Computed values

crystal & theory & remark & work function of the parted electrode [eV] & unrelaxed work of separation [J/m²] \\
\hline
amorphous HfO$_2$–crystalline CuRh interface, with 7 interfacial O atoms per nm² & r²SCAN & a learned potential made the glass & 6.166 & 1.892 \\
amorphous HfO$_2$–largely disordered BaTi interface & r²SCAN & a learned potential made the glass & 2.506 & 3.021 \\
amorphous ZrO$_2$–LaNb interface & r²SCAN & a learned potential made the glass & 2.783 & 3.370 \\
amorphous HfSiO$_4$–Sb$_3$Ti interface & r²SCAN & a learned potential made the glass & 4.36 & 0.238 \\
amorphous HfO$_2$–Zr$_3$Mo interface & r²SCAN & a learned potential made the glass & 3.43 & 3.65 \\
amorphous ZrO$_2$–TaZr interface & r²SCAN & a learned potential made the glass & 3.50 & 3.78 \\